Sb in −4% strained Si(001) in the presence of H (Δμ = −0.28 eV); LDA; surface energy per unit area: 0.555 J m-2; clearing potential Δμ_clear: -1.00 eV; distance from a phase boundary: 0.11 eV